Computed values

| compound | space group | method | result |
|---|---|---|---|
| famatinite-type InGa3P4 | I-42m | GFN1-xTB (tight binding) | unit cell volume 369.7 Å³; number of formula units Z 2; volume per atom 23.10 Å³ |
| hcp Al | P63/mmc | PBEsol | conventional cell volume 32.71 Å³; number of atoms in the cell 2 |
| antimony oxysulfide | Pccn | r²SCAN+D4 | cell volume (20 atoms) 495.0 Å³ |
| CrSb2O6 | P42/mnm | r2SCAN | volume of the conventional unit cell (Z = 2) 209.2 Å³; volume per atom 11.62 Å³ |
| carbon ditelluride | Ibam | rVV10 | unit-cell volume 398.1 Å³; number of formula units Z 4; volume per atom 33.18 Å³ |
| C14 GdRu2 | - | vdW-DF3-opt2 | volume of the unit cell (Z = 4) 212.0 Å³; volume per atom 17.67 Å³ |
| Zr3AgN | Cmcm | r2SCAN | conventional cell volume (Z = 4) 354.2 Å³; volume per atom 17.71 Å³ |
| Ni3CuPt2 | C2/m | EAM (force field) | unit cell volume 142.9 Å³; number of atoms in the cell 12 |
| Cs2HgZrSe4 | Fddd | r²SCAN+rVV10 | unit cell volume (Z = 8) 2323 Å³; volume per atom 36.30 Å³ |
| Ga3Al2N4P | Cm | PET-OMat-S (machine-learned potential) | volume of the unit cell 254.2 Å³; number of formula units Z 2 |
| WV4 | P-1 | r2SCAN | volume of the conventional unit cell (5 atoms) 68.87 Å³ |
| gadolinium disilicate | C2/m | PBE | conventional cell volume 302.9 Å³; number of formula units Z 2 |
| ordered MoSn1.5Ge0.5 | Fmm2 | r2SCAN | volume of the conventional unit cell (24 atoms) 474.2 Å³ |
| Y4MgAuZn2 | R-3m | r2SCAN | unit cell volume (hexagonal axes) 571.2 Å³; number of atoms in the cell 24 |
| TiAg3 | I4/mmm | PBE | unit cell volume (Z = 2) 139.1 Å³ |
| NbMo3Al4 | Pm | HSE12+SOC | unit cell volume (Z = 1) 122.9 Å³; volume per atom 15.36 Å³ |
| RbPb2Br5 | I4/mcm | r2SCAN | unit cell volume 1068 Å³; number of formula units Z 4; volume per atom 33.36 Å³ |
| BeZnS2 | Pmn21 | PBEsol | unit cell volume (Z = 2) 132.2 Å³; volume per atom 16.53 Å³ |
| molybdenum digermanide | P6222 | r2SCAN | unit cell volume 135.4 Å³; number of formula units Z 3; volume per atom 15.04 Å³ |
| Ba2F2ClBr | P4mm | r2SCAN | unit cell volume 146.6 Å³; number of atoms in the cell 6 |
| EuAl2GeSn | Pnma | PBE+U | unit cell volume 508.8 Å³; number of formula units Z 4 |
| Zr2SiPTe2 | P-4m2 | rVV10 | volume of the conventional unit cell 140.2 Å³; number of atoms in the cell 6; volume per atom 23.37 Å³ |
| chalcopyrite cadmium germanium diphosphide | - | r2SCAN | unit cell volume (16 atoms) 359.2 Å³; volume per atom 22.45 Å³ |
| HfNbCu | P4/nmm | AM05 | unit-cell volume 99.83 Å³; number of atoms in the cell 6 |
| nickel monosilicide | P21/c | r2SCAN | unit cell volume (8 atoms) 94.49 Å³ |
| La4Pd3Cu | Pmm2 | LDA | conventional cell volume (8 atoms) 189.4 Å³ |
| MgCdZn6S8 | P-42m | PBE+D3(BJ) | unit cell volume 333.3 Å³; number of atoms in the cell 16 |
| CdSbP | P3m1 | sX-LDA | unit cell volume (Z = 1) 67.48 Å³ |
| Rb2YScSe3S | Pm | HSE06 | volume of the conventional unit cell 226.7 Å³; number of formula units Z 1 |
| SrZn2Al5 | Immm | MACE-MPA-0 (machine-learned potential) | conventional cell volume (Z = 2) 307.7 Å³ |
| Ga4AlB3N8 | Pmm2 | PBEsol | cell volume 144.1 Å³; number of formula units Z 1 |
| SnZnPF | P4/mmm | r2SCAN | unit cell volume (4 atoms) 75.34 Å³ |